Calculated properties

compound; method; acoustic phonon contribution to electron resistivity (to the nearest 5%) [%]; momentum relaxation time τm of electrons [fs]; μn from full matrix elements, maximum over axes [cm² V⁻¹ s⁻¹]; absolute value of the Seebeck coefficient S at n = 10¹⁸ cm⁻³ (n-type, same model) [uV/K]; DOS effective mass m*d of electrons with HSE06 band energies [m_0]; basal-plane electron mobility (tetragonal, trigonal or hexagonal crystal) [cm² V⁻¹ s⁻¹]
calcite lutetium borate; PBEsol, with HSE06's band energies; 0.00; 15; 56; 350; 0.47; 56